Simulation summary

crystal	space group	theory	elastic modulus C12 [GPa]	elastic modulus C44 [GPa]	highest spin magnetic moment among all atomic sites [Bohr magnetons]	polarization-averaged intraband plasma energy [eV]	ρ × λ (directional average) [10⁻¹⁶ Ω m²]	isotropic Poisson ratio (VRH)
CoGe	Pm-3m	PBEsol	153.9	37.51	0.722	5.951	9.101	0.408